At the r2SCAN+U level, BaVAs$_{2}$O$_{8}$ (P2$_{1}$/c) shows a rigidity modulus of 24.7 GPa, an E of 63.4 GPa, a transverse contraction ratio of 0.28, a ρ$_{calc}$ of 4.54 g/cc, a bulk modulus of 45.9 GPa and a universal anisotropy index A^U of 1.1. At the r²SCAN level, PrHg (Pm$\bar{3}$m) shows a rigidity modulus of 18.4 GPa, an E of 50.1 GPa, a transverse contraction ratio of 0.36, a ρ$_{calc}$ of 9.99 g/cc, a bulk modulus of 60.8 GPa and a universal anisotropy index A^U of 0.37. According to r2SCAN+rVV10, Na$_{5}$WO$_{4}$N (Cmc2$_{1}$) has a rigidity modulus of 39 GPa and an E of 98 GPa. According to r2SCAN+rVV10, C$_{16}$H$_{14}$CoN$_{4}$O$_{2}$S$_{2}$ (P$\bar{1}$) has a rigidity modulus of 5.7 GPa, an E of 15.0 GPa, a transverse contraction ratio of 0.32, a ρ$_{calc}$ of 1.66 g/cc, a bulk modulus of 11.5 GPa and a universal anisotropy index A^U of 4.9. At the r²SCAN level, Dy$_{6}$Co$_{2}$Ga (Immm) shows a rigidity modulus of 29.7 GPa, an E of 75.9 GPa, a transverse contraction ratio of 0.28, a ρ$_{calc}$ of 8.97 g/cc, a bulk modulus of 56.6 GPa and a universal anisotropy index A^U of 0.03. At the r²SCAN level, RbGeIO$_{6}$ (P312) shows a rigidity modulus of 31.3 GPa, an E of 80.4 GPa, a transverse contraction ratio of 0.29, a ρ$_{calc}$ of 4.48 g/cc, a bulk modulus of 49.6 GPa and a universal anisotropy index A^U of 3.2. According to r²SCAN, BaAgPdF6 (P1) has a rigidity modulus of 20.1 GPa, an E of 54.1 GPa, a transverse contraction ratio of 0.35, a ρ$_{calc}$ of 6.03 g/cc, a bulk modulus of 58.6 GPa and a universal anisotropy index A^U of 0.11. According to r²SCAN, Sc4HfAl5 (P4/mmm) has a rigidity modulus of 52.8 GPa, an E of 132 GPa, a transverse contraction ratio of 0.25, a ρ$_{calc}$ of 4.27 g/cc, a bulk modulus of 88.0 GPa and a universal anisotropy index A^U of 1.6. According to r²SCAN, Sr$_{2}$Ge$_{2}$S$_{5}$ (P2$_{1}$/c) has a rigidity modulus of 21.4 GPa, an E of 53.9 GPa, a transverse contraction ratio of 0.26, a ρ$_{calc}$ of 3.68 g/cc, a bulk modulus of 36.8 GPa and a universal anisotropy index A^U of 0.36. According to r²SCAN, Zr$_{4}$CN$_{3}$ (R$\bar{3}$m) has a rigidity modulus of 166 GPa and an E of 408 GPa. At the r²SCAN level, Zr$_{4}$AsSe$_{5}$ (C2/m) shows a rigidity modulus of 40.6 GPa, an E of 101 GPa, a transverse contraction ratio of 0.24, a ρ$_{calc}$ of 5.82 g/cc, a bulk modulus of 63.7 GPa and a universal anisotropy index A^U of 0.73. At the r²SCAN level, Er3CuAu2Al3 (P-62m) shows a rigidity modulus of 49 GPa and an E of 128 GPa. According to r²SCAN, TiFe6Ge6 (P6/mmm) has a rigidity modulus of 89.5 GPa, an E of 222 GPa, a transverse contraction ratio of 0.24, a ρ$_{calc}$ of 7.70 g/cc, a bulk modulus of 142 GPa and a universal anisotropy index A^U of 0.15. According to r²SCAN, Fe$_{4}$PdPt$_{5}$ (P4/mmm) has a rigidity modulus of 83.3 GPa, an E of 222 GPa, a transverse contraction ratio of 0.33, a ρ$_{calc}$ of 15.3 g/cc, a bulk modulus of 218 GPa and a universal anisotropy index A^U of 0.78. According to r²SCAN, HfTi5Zn4 (P4/mmm) has a rigidity modulus of 60.9 GPa, an E of 156 GPa, a transverse contraction ratio of 0.29, a ρ$_{calc}$ of 6.97 g/cc, a bulk modulus of 121 GPa and a universal anisotropy index A^U of 2.4. At the r²SCAN level, MgHfZr$_{2}$N$_{4}$ (P2/m) shows a rigidity modulus of 166 GPa, an E of 404 GPa, a transverse contraction ratio of 0.21, a ρ$_{calc}$ of 7.91 g/cc, a bulk modulus of 236 GPa and a universal anisotropy index A^U of 0.02.